{"formula": "rhombohedral sodium yttrium selenide (NaYSe2)", "sg": "R-3m", "xc": "r²SCAN+rVV10", "energy above hull [meV/atom]": 0.0, "cohesive energy [eV/atom]": 4.71, "density [g/cm³]": 4.45}
{"formula": "trigonal zinc manganese oxide (Zn4MnO5)", "sg": "P3m1", "xc": "r²SCAN+U", "energy above hull [meV/atom]": 8, "density [g/cm³]": 5.44}
{"formula": "cubic barium yttrium americium oxide (Ba2YAmO6)", "sg": "Fm-3m", "xc": "DFT-r2SCAN", "energy above hull [meV/atom]": 15, "cohesive energy [eV/atom]": 5.94, "density [g/cm³]": 7.15, "formation energy with spin-orbit coupling [eV/atom]": -3.247}
{"formula": "orthorhombic lanthanum titanium niobium nitride (La2TiNbN5)", "sg": "Cmc2_1", "xc": "DFT-r2SCAN", "energy above hull [meV/atom]": 43, "cohesive energy [eV/atom]": 6.31, "density [g/cm³]": 6.46}
{"formula": "tetragonal C6H8FNO2", "sg": "P4_1", "xc": "r²SCAN+rVV10", "energy above hull [meV/atom]": 366, "cohesive energy [eV/atom]": 4.55, "density [g/cm³]": 1.67}
{"formula": "trigonal thallium silver aluminum chloride (Tl2AgAlCl6)", "sg": "P-3m1", "xc": "r²SCAN+rVV10", "energy above hull [meV/atom]": 39, "cohesive energy [eV/atom]": 3.31, "density [g/cm³]": 4.75, "formation energy with spin-orbit coupling [eV/atom]": -1.326}
{"formula": "monoclinic VCaSi2O6", "sg": "C2/c", "xc": "r²SCAN+U", "energy above hull [meV/atom]": 0.0, "density [g/cm³]": 3.57}
{"formula": "monoclinic C14H18CuIN4S2", "sg": "C2/c", "xc": "r²SCAN+rVV10", "energy above hull [meV/atom]": 175, "cohesive energy [eV/atom]": 4.60, "density [g/cm³]": 1.98, "formation energy with spin-orbit coupling [eV/atom]": -0.079}
{"formula": "orthorhombic Sr-Ca-Mg compound Sr6Ca5Mg", "sg": "Immm", "xc": "DFT-r2SCAN", "energy above hull [meV/atom]": 50, "cohesive energy [eV/atom]": 1.88, "density [g/cm³]": 2.19}
{"formula": "triclinic thallium aluminum tin fluoride (TlAlSn2F8)", "sg": "P-1", "xc": "DFT-r2SCAN", "energy above hull [meV/atom]": 20, "cohesive energy [eV/atom]": 4.42, "density [g/cm³]": 5.32, "formation energy with spin-orbit coupling [eV/atom]": -2.792}
{"formula": "cubic ytterbium digermanate (Yb2Ge2O7)", "sg": "Fd-3m", "xc": "DFT-r2SCAN", "energy above hull [meV/atom]": 0.0, "cohesive energy [eV/atom]": 5.55, "density [g/cm³]": 8.44, "formation energy with spin-orbit coupling [eV/atom]": -2.693}
{"formula": "Hf2Pd2GaBi", "sg": "I-42d", "xc": "DFT-r2SCAN", "energy above hull [meV/atom]": 11, "cohesive energy [eV/atom]": 4.96, "density [g/cm³]": 11.32, "formation energy with spin-orbit coupling [eV/atom]": -0.596}
{"formula": "hexagonal calcium arsenide (Ca5As3)", "sg": "P6_3/mcm", "xc": "r²SCAN+rVV10", "energy above hull [meV/atom]": 0.0, "cohesive energy [eV/atom]": 3.86, "density [g/cm³]": 3.39, "experimental value": "density = 3.42 g/cm³ (Mn5Si3 type, X-ray density)"}
{"formula": "monoclinic thorium triselenide (ThSe3)", "sg": "P2_1/m", "xc": "r²SCAN+rVV10", "energy above hull [meV/atom]": 6, "cohesive energy [eV/atom]": 5.18, "density [g/cm³]": 6.70, "formation energy with spin-orbit coupling [eV/atom]": -1.567, "experimental value": "density = 6.69 g/cm³ (ZrSe3 type, directly measured, not X-ray)"}
{"formula": "LiDyO2", "sg": "Pnma", "xc": "DFT-r2SCAN", "remark": "4f levels left out", "energy above hull [meV/atom]": 0.0, "density [g/cm³]": 6.77}
{"formula": "monoclinic C6H6AgN3O4", "sg": "P2_1/c", "xc": "r²SCAN+rVV10", "energy above hull [meV/atom]": 221, "cohesive energy [eV/atom]": 4.87, "density [g/cm³]": 2.48}